Calculations on P6₃mc PbI₂ (0001) [4H polytype] on a R-3m RbLuS₂ (0001) substrate with r2SCAN+rVV10 with HSE06 band edges yield a ΔE_v (PbI₂ relative to RbLuS₂) of -2.54 eV and a ΔE_c (PbI₂ relative to RbLuS₂) of -3.57 eV.
With r2SCAN+rVV10 with HSE06 band edges, we obtain for P-3m1 SnSe₂ (0001) on a P-1 Bi₄O₇ (010) substrate a ΔE_v (SnSe₂ relative to Bi₄O₇) of -0.422 eV and a ΔE_c (SnSe₂ relative to Bi₄O₇) of -1.24 eV.
With r2SCAN+rVV10 with HSE06 band edges, we obtain for C2/m As₂Te₃ (100) on a P-31m BaSb₂O₆ (10-11) substrate a ΔE_v (As₂Te₃ relative to BaSb₂O₆) of 3.03 eV and a ΔE_c (As₂Te₃ relative to BaSb₂O₆) of -1.17 eV.
With r2SCAN+rVV10 with HSE06 band edges, we obtain for Fm-3m YN (100) on an Immm Na₂PtO₂ (001) substrate a ΔE_v (YN relative to Na₂PtO₂) of 1.00 eV and a ΔE_c (YN relative to Na₂PtO₂) of -1.12 eV.
Calculations on I4/mmm Sr4P2O(001) on Fm-3m MgO(100) with r2SCAN+rVV10 with HSE06 band edges yield a ΔE_v (Sr₄P₂O relative to MgO) of 2.77 eV and a ΔE_c (Sr₄P₂O relative to MgO) of -2.02 eV.
Calculations on Pbam Ca₂SnO₄ (010) on a Fm-3m ThO₂ (111) substrate with r2SCAN+rVV10 with HSE06 band edges yield a ΔE_v (Ca₂SnO₄ relative to ThO₂) of 0.0697 eV and a ΔE_c (Ca₂SnO₄ relative to ThO₂) of -1.49 eV.
With r2SCAN+rVV10 with HSE06 band edges, we obtain for R-3m KErS₂ (10-14) on a Pmn2₁ Te₂SO₇ (110) substrate (remark: 4f levels left out) a ΔE_v (KErS₂ relative to Te₂SO₇) of 2.03 eV and a ΔE_c (KErS₂ relative to Te₂SO₇) of 0.41 eV.
Calculations on Imma Zn₂SnO₄ (101) [spinel (111)] on a Fm-3m HfO₂ (111) substrate with r2SCAN+rVV10 with HSE06 band edges yield a ΔE_v (Zn₂SnO₄ relative to HfO₂) of 2.33 eV and a ΔE_c (Zn₂SnO₄ relative to HfO₂) of -0.291 eV.
With r2SCAN+rVV10 with HSE06 band edges, we obtain for Cmcm La₃TaO₇ (110) on a P-3m1 AgScSe₂ (10-10) substrate, fit 2 a ΔE_v (La₃TaO₇ relative to AgScSe₂) of -1.40 eV and a ΔE_c (La₃TaO₇ relative to AgScSe₂) of 2.18 eV.
With r2SCAN+rVV10 with HSE06 band edges, we obtain for Fm-3m CaF2(111) on Fm-3m RbF(100) a ΔE_v (CaF₂ relative to RbF) of -0.443 eV and a ΔE_c (CaF₂ relative to RbF) of 1.31 eV.
With r2SCAN+rVV10 with HSE06 band edges, we obtain for Fm-3m Xe (100) on a F-43m Li₂AgSb (100) substrate a ΔE_v (Xe relative to Li₂AgSb) of -5.52 eV and a ΔE_c (Xe relative to Li₂AgSb) of 0.780 eV.
Calculations on F-43m AgI (100) on a Pnma Ca₂Si (100) substrate with r2SCAN+rVV10 with HSE06 band edges yield a ΔE_v (AgI relative to Ca₂Si) of -1.18 eV and a ΔE_c (AgI relative to Ca₂Si) of 0.42 eV.
Calculations on P42/mnm ZnF2(110) on Imma Ca3GeO(001) with r2SCAN+rVV10 with HSE06 band edges yield a ΔE_v (ZnF₂ relative to Ca₃GeO) of -6.25 eV and a ΔE_c (ZnF₂ relative to Ca₃GeO) of -0.71 eV.